Computed values

crystal; space group; functional; remark; total spin moment [μB/formula unit]
2H-AgGaO2; P63/mmc; r2SCAN meta-GGA; -; 0.00
tetragonal Ba2 F1 Ni1 O3; P4/nmm; r2SCAN+rVV10; another spin order may be lower; 1.00
RhOSe; P-3m1; r2SCAN+rVV10; -; 0.00
rhombohedral Cl2 Li5 N1; R3̄m; r2SCANh; -; 0.00
tetragonal Ge1 Mn4 Pb1; P4/nmm; r2SCAN meta-GGA; -; 7.64
monoclinic O11 U6; Cm; r2SCAN+U; -; 14.00
trigonal B2 Li3 O6 Sc1; P3̄; r2SCAN meta-GGA; -; 0.00
Cu2Sb-type diiron arsenide; -; GGA-PBEsol; other calculations of this phase find no net moment; 3.29
monoclinic Ag1 I4 Ni1; C2; optB88-vdW; -; 0.00
cubic Cr1 Mo1 Te6; Fm3̄m; DFT-LDA; another spin order may be lower; 2.10
hexagonal Ba1 Co4 O12 Ra3; P6̄m2; r2SCAN+U; the magnetic order is undecided; 0.00
K4P2O7; Cm; r2SCAN meta-GGA; -; 0.00